Calculated properties

At the r2SCAN+U+rVV10 level, rhombohedral CdMn₃Br₈ in No. 166 (at a temperature of 300 K) shows a frequency ω at which the normalized cumulative κL of 100 nm grains reaches 50% of 39 cm^-1 and a frequency ω at which the normalized cumulative κL of 100 nm grains reaches 90% of 92 cm^-1.
According to r2SCAN, tetragonal manganese gallium selenide (MnGa₂Se₄) in No. 121 (at a temperature of 300 K) has a frequency ω at which the normalized cumulative κL of 100 nm grains reaches 50% of 53 cm^-1 and a frequency ω at which the normalized cumulative κL of 100 nm grains reaches 90% of 99 cm^-1.
At the r2SCAN level, NaGaSi2O6 in C2/c (at 300 K) shows a frequency ω at which the normalized cumulative κL of 100 nm grains reaches 50% of 107 cm^-1 and a frequency ω at which the normalized cumulative κL of 100 nm grains reaches 90% of 344 cm^-1.
At the r2SCAN level, cubic TaRhSn in No. 216 (at a temperature of 600 K) shows a frequency ω at which the normalized cumulative κL of 100 nm grains reaches 50% of 89 cm^-1 and a frequency ω at which the normalized cumulative κL of 100 nm grains reaches 90% of 158 cm^-1.
At the r2SCAN+rVV10 level, Sr4PbI4 in C2/m (at 300 K) shows a frequency ω at which the normalized cumulative κL of 100 nm grains reaches 50% of 27 cm^-1 and a frequency ω at which the normalized cumulative κL of 100 nm grains reaches 90% of 68 cm^-1.
According to r2SCAN, Pr2TiO5 in Pnma (at 600 K) has a frequency ω at which the normalized cumulative κL of 100 nm grains reaches 50% of 67 cm^-1 and a frequency ω at which the normalized cumulative κL of 100 nm grains reaches 90% of 326 cm^-1.